DFT-r2SCAN run on NbBaF6 [P-1] finished: average volume per atom = 14.7 A^3/atom
vdW-DF3-opt2 run on KAgTe [P-6m2] finished: average volume per atom = 31.8 A^3/atom